First-principles data

Within r2SCAN+rVV10, C22H34Co2N2O20 (P-1, #2) is found to have an electric field gradient (EFG) V_zz at nitrogen nuclei of -2.97 ×10²¹ V/m², an asymmetry parameter η of the N EFG tensor of 0.90, a N NQCC (absolute value) of 1.47 MHz and a highest nuclear quadrupole resonance frequency of nitrogen of 1.43 MHz.
Ca3Au2Bi2 (Cmmm, #65) was studied in r2SCAN+rVV10, where its E_f equals -0.86 eV atom⁻¹.
Within DFT-r2SCAN, NiSb3 (Im-3, #204) is found to have a B_0 of 80 GPa.
Within DFT-r2SCAN, Sn on AlAs(110) is found to have an interfacial energy per unit area (γ_int) of 0.66 J/m^2.